Simulation summary

Calculations on Ba2Sr8Pd in P-1 with r2SCAN (remark: metallic, and in good metals electrons carry most of the heat) yield a bulk over shear modulus of 1.80, a longitudinal sound speed of 2.61 km/s, a transverse sound speed of 1.47 km/s, a mean sound speed of 1.64 km/s, a Debye temperature of 129 K and a minimum lattice thermal conductivity of 0.22 W/(m K).

With r2SCAN, we obtain for BeGa2S4 in I-4 a density of 3.42 g/cm³, an energy above competing phases of 6 meV/atom and a cohesive energy of 3.98 eV/atom.

With r2SCAN, we obtain for NiIrO4 in Cmmm, orthorhombic a density of 8.59 g/cm³, an energy above competing phases of 3 meV/atom, a cohesive energy of 4.82 eV/atom and a states at Fermi level of 0.26 per eV per atom.

With r2SCAN, we obtain for La2Fe3Co in R-3m, rhombohedral an absorption of a small sphere in water (400 to 700 nm) of 12 μm²/μm³ and an absorption of a small sphere in water (700 to 1350 nm) of 4.2 μm²/μm³.

Calculations on LuAlBr6 in C2 with rVV10 yield a bulk modulus of 17 GPa.

Calculations on an orthorhombic Pd7Se4(010)/TiO2(101) (I41/amd) junction with r2SCAN+rVV10 yield a shortest distance across of 2.18 Å.

Calculations on monoclinic WO3 in P21/c, monoclinic with r2SCAN+U (remark: with a line 95% as strong at 100 cm⁻¹) yield a strongest infrared line of 602 cm⁻¹.

With r2SCAN+rVV10, we obtain for ZnPo in F-43m, cubic a density of 7.33 g/cm³, an energy above competing phases of -260 meV/atom and a cohesive energy of 2.34 eV/atom. In the lab, it shows a density of 7.2 g/cm³ (sphalerite).

Calculations on CaLaFeTaO6 in Pc (at 300 K) with r2SCAN+U yield a frequency below which heat is carried in 100 nm grains (50%) of 59 cm-1 and a frequency below which heat is carried in 100 nm grains (90%) of 280 cm-1.

With r2SCAN+rVV10, we obtain for a (1 0 1)-oriented surface of BaAgInSn2 in I-4m2, tetragonal a surface energy of 0.7 J/m2.

Calculations on LiAg2PCl6 in R3, rhombohedral with PET-MAD-S 1.6 (machine-learned potential) (remark: without LO-TO splitting) yield a highest zone-center phonon of 480 cm-1.

Calculations on chlorothionite (K2Cu(SO4)Cl2) with HSE06 yield a calculated least direct gap of 3.67 eV.

With r2SCAN, we obtain for Zr2Cd in P63/mmc (remark: doubtful) a lowest optical phonon at the zone centre (negative if imaginary) of -85.06 cm⁻¹.

With HSE06, we obtain for RbPdHCl6 in P-1 a calculated band gap of 2.1 eV.

With HSE06, we obtain for BaScSiF in P4/nmm, tetragonal (-1.5% biaxial strain in the (100) plane) a volume of 25 Å³/atom.

With PBEsol, we obtain for TlRuCrO6 in P312, trigonal a density of states within about 0.2 eV of the Fermi level of 0.748 states/eV per atom, a spin polarisation near the Fermi level of 9.02 % and a largest spin moment on one atom of 1.336 μB.

Calculations on Sc2Cu2Bi in P4/mbm, tetragonal with r2SCAN yield a quadrupole coupling size (Cu) of 19.3 MHz, a highest NQR line (Cu) of 9.66 MHz, a field gradient Vzz (Bi) of -30.5 ×10²¹ V/m², a field gradient's asymmetry (Bi) of 0.00, a quadrupole coupling size (Bi) of 311 MHz and a highest NQR line (Bi) of 51.9 MHz.

With r2SCAN+U, we obtain for Ni2TaO4 in P2/m, monoclinic a volume of 13 Å³/atom.

Calculations on YNi4Au3O12 in Im-3, cubic with r2SCAN+U yield an electrons per atom (filled shells, O 2p) of 5.0 and a band centre from the Fermi level (filled shells, O 2p) of -3.49 eV.

Calculations on GeSeF in C2/m, monoclinic with r2SCAN+rVV10 shifted to the HSE06 gap yield a calculated onset above band gap of 0.55 eV, a direct absorption at 589 nm of 0.00 per μm and an efficiency of an ideal solar cell 0.5 μm thick by direct absorption of 3.7 %.

Calculations on PdIrVS4 in Imma, orthorhombic with r2SCAN yield a sizes of spin moments (with spin-orbit coupling, V) of 1.58 μB and a net spin moment (with spin-orbit coupling) of 1.67 μB per formula unit.

With PBEsol, we obtain for Ge7C in Amm2 (+0.8% biaxial strain in the (001) plane) a lowest optical phonon at the zone centre (negative if imaginary) of 51.30 cm⁻¹.

With the study of a defect (r2SCAN, against HSE06's band edges), we obtain for Ag in an interstitial position in MgGa2GeN4 in I-42m, tetragonal a defect's formation energy in mid-gap, under the growth that favours it of 5.11 eV and an interstitial's formation energy in mid-gap, from its element of 5.11 eV.

With r2SCAN, we obtain for scheelite-type SrMoO4 in I41/a a hole mass (harmonic mean over directions) of 2.533 m_e.

With r2SCAN+rVV10, we obtain for PbGaBrCl2 in P21/m a field gradient Vzz (Pb) of 2.24 ×10²¹ V/m², a field gradient's asymmetry (Pb) of 0.37, a field gradient Vzz (Ga) of -3.03 ×10²¹ V/m², a field gradient's asymmetry (Ga) of 0.50, a quadrupole coupling size (Ga) of 12.5 MHz and a highest NQR line (Ga) of 6.53 MHz.

With OFR2, we obtain for Sn4PtS8Se2 in Cm, monoclinic (remark: doubtful) an electron effective mass of 0.91 m_e.

Calculations on a vacancy on the Cu sublattice in Cu2MgSnTe4 in I-42m, tetragonal with r2SCAN+rVV10 with HSE06 band edges yield a transition level above valence band (0/-1) of 0.06 eV and a transition level below conduction band (0/-1) of 0.88 eV.

Calculations on Sr3Pt2Sn3 in Cmcm, orthorhombic with r2SCAN yield a resistivity times mean free path along worst axis of 39.3 ×10⁻¹⁶ Ω m².

With r2SCAN+rVV10 with HSE06 band edges, we obtain for the 2D heterostructure YOBr/WTeS (remark: this method failed a lab check: barrier for holes) a hole barrier from the lower sheet into the upper of 1.99 eV.

With r2SCAN, we obtain for the XPS C 1s signal of Nb3Al2C in P4132, cubic (reference: graphite, in space group 194) a binding energy from the Fermi level of 282.27 eV, a binding energy shift of -2.13 eV, an initial state part of the shift of -0.84 eV and a screening part of the shift of -1.29 eV.

Calculations on MnN in I4/mmm, tetragonal with PBEsol+SOC yield a density of states within about 0.4 eV of the Fermi level of 0.548 states/eV per atom, a largest spin moment on one atom of 2.897 μB and a largest orbital moment on one atom, in size of 0.004 μB. When MnN (θ, tetragonally distorted rocksalt, I4/mmm) is measured, the ordered moment is 3.3 μB (for Mn, 298 K, neutron powder diffraction).

Calculations on CaScRh in P4/nmm, tetragonal with r2SCAN (remark: metallic, and in good metals electrons carry most of the heat) yield a bulk over shear modulus of 2.48, a longitudinal sound speed of 4.45 km/s, a transverse sound speed of 2.28 km/s, a mean sound speed of 2.55 km/s, a Debye temperature of 265 K and a minimum lattice thermal conductivity of 0.61 W/(m K).